DFT results

According to HSE06 + spin-orbit coupling, the ZnSTe (Te content 56.25%)/AlAs0.3125P0.5625Sb0.125 interface on Ge(110) (remark: this method failed a lab check: barrier for electrons) has a conduction band lineup (AlAs0.3125P0.5625Sb0.125 measured from ZnS0.4375Te0.5625) of -0.388 eV.
According to r²SCAN, Y3Sc3P2As3Sb (Cm) has a near-Fermi-level density of states (DOS, window half-width ≈ 0.4 eV) of 0.119 states/eV per atom.
At the HSE level, Pd2In3 (P-3m1) (+1.2% uniaxial strain along [0001]) shows a V/N of 20.1 A^3/atom.
At the r2SCAN + spin-orbit coupling level, HfZr2Ni3PdAs4 (Pm) (remark: The undoped crystal's own electrons and holes change the coefficient by 10 μV/K or more up to 10²¹ per cm³ at 300 K, up to 10²¹ at 600 K and up to 10²¹ at 900 K, and the second set's often at heavier doping and lower temperature too. Those values, of which some even have their sign reversed, hang on the overlap, and on giving electrons and holes the same relaxation time. r2SCAN can close a real gap. HSE06 gives these bands no gap) shows an intrinsic Seebeck coefficient along the least conductive principal axis at room temperature of -9 uV/K, an intrinsic Seebeck coefficient along the least conductive principal axis at 600 K of -34 uV/K and an intrinsic Seebeck coefficient along the least conductive principal axis at 900 K of -50 uV/K.
According to r²SCAN, Tl2CaSnO6 (R3) has a distance between the nearest tin and oxygen atoms of 2.07 Å, a distance between the nearest thallium and oxygen atoms of 2.18 Å and a distance between the nearest calcium and oxygen atoms of 2.28 Å.
According to r²SCAN, Ta8Al7 (P4_2/mnm) has a total DOS at the Fermi energy calculated with SOC of 0.57 per eV per atom and a SOC-corrected cohesive energy of 5.93 eV per atom.
At the r²SCAN level, Mn2NiGa (Fm-3m) shows a maximum local magnetic moment of 3.74 μ_B, a magnetization of 1.80 T, an absolute DOS spin polarization at E_F of 36 % and an energy change from FM to the most stable non-FM ordering of 44.6 meV per magnetic atom.
At the r2SCAN+rVV10 level, Ba2AgSb (Fm-3m) shows a vibrational Helmholtz energy A_vib at 50 K of 11 meV atom⁻¹, a vibrational Helmholtz energy A_vib at 100 K of 0.0 meV atom⁻¹, a vibrational Helmholtz energy A_vib at 200 K of -38 meV atom⁻¹, a vibrational Helmholtz energy A_vib at 298 K of -88 meV atom⁻¹, a vibrational Helmholtz energy A_vib at 600 K of -287 meV atom⁻¹ and a vibrational Helmholtz energy A_vib at 1000 K of -611 meV atom⁻¹.
At the r²SCAN level, Li2TcF6 (P4_2/mnm) shows an E_above_hull of 0.0 meV atom⁻¹, a cohesion energy of 4.47 eV per atom and a crystallographic density D_x of 3.82 g/cm³.
At the r²SCAN level, SrPdO3 (Pnma) shows a mean atoms-in-molecules (AIM) charge on Sr of 1.63 e, a mean atoms-in-molecules (AIM) charge on Pd of 1.45 e and a mean atoms-in-molecules (AIM) charge on O of -1.03 e.
At the r²SCAN level, BaPtGe (201) (P2_13) shows a γ_surf of 0.87 J/m^2.
According to r²SCAN, MgPt2 (C2/m) has an ε_1 at 633 nm of -5.1 and a dielectric loss factor ε″ at 633 nm wavelength of 18.
At the r2SCAN+rVV10 level, C16H22CdN4O8 (P-1) shows a formation enthalpy of -0.41 eV per atom.
According to rev-vdW-DF2, ScPd2AgGa2 (P-3m1) has a near-Fermi-level density of states (DOS, window half-width ≈ 0.4 eV) of 0.464 states/eV per atom.
According to HSE06 + spin-orbit coupling, Sr2Ca2Bi2Se (I4/mmm) has a relaxation-time-normalized electrical conductivity of the undoped crystal parallel to the a axis at room temperature of 4.5e-05 ×10¹⁸ per Ω m s, a relaxation-time-normalized electrical conductivity of the undoped crystal parallel to the a axis at 600 K of 0.014 ×10¹⁸ per Ω m s, a relaxation-time-normalized electrical conductivity of the undoped crystal parallel to the a axis at 900 K of 0.13 ×10¹⁸ per Ω m s and an undoped electrical conductivity over relaxation time along the c axis at room temperature of 6.1e-05 ×10¹⁸ per Ω m s.
According to r2SCAN+rVV10, Hg4Te3Se (Pmn2_1) has a crystallographic density D_x of 7.89 g/cm³, an E_hull (compound itself excluded from the hull) of 16 meV atom⁻¹, a cohesion energy of 1.82 eV per atom and a DOS at E_F of 0.00 per eV per atom.
According to HSE, C10H10O4 (P2_1/c) has a calculated smallest direct gap of 5.46 eV and a calculated energy gap including spin-orbit interaction of 5.44 eV.
According to r2SCAN+rVV10, NaTl3Pa2S6 (C2/m) has a Drude plasma frequency of 0.77 eV, a r.m.s. Fermi speed of 1.19 ×10⁵ m/s, a ρλ of 157 ×10⁻¹⁶ Ω m², a plasma frequency along the direction where it is lowest of 0.03 eV, a largest principal plasma frequency of 1.31 eV and a ρλ along the most favorable axis of 59.9 ×10⁻¹⁶ Ω m².
At the r2SCAN+rVV10 level, LiAlGeTe4 (I-4) shows a V/N of 31.0 A^3/atom.
At the GGA-PBEsol level, Ba3SrAu2O4I2 (Cm) shows a lowest ω_opt(Γ) (< 0 if imaginary) of 40.44 cm-1, a relative permittivity ε_r (electronic contribution, averaged over directions) of 4.241 and a n_∞ (orientational average) of 2.059.
At the r²SCAN level, the (10-11) surface of hexagonal FeGe (P6/mmm) (ending in Ge over FeGe) shows a workfunction of 4.73 eV.
According to r²SCAN, TiRh8 (I4/mmm) (remark: metallic, and in good metals electrons carry most of the heat) has a K/G of 1.87, a P-wave velocity V_P of 6.26 km/s, a shear-wave speed c_s of 3.50 km/s, an average speed of sound of 3.89 km/s, a Debye temperature of 483 K and a κ_ph,min of 1.3 W/m·K.
At the r²SCAN level, BaGeF6 (R-3m) shows a mean atoms-in-molecules (AIM) charge on Ba of 1.79 e, a mean atoms-in-molecules (AIM) charge on Ge of 2.80 e and a mean atoms-in-molecules (AIM) charge on F of -0.77 e.
At the r2SCAN+U level, Ba3Y2Cu2PtO10 (C2/m) shows a crystallographic density D_x of 6.87 g/cm³ and an E_hull (compound itself excluded from the hull) of -11 meV atom⁻¹.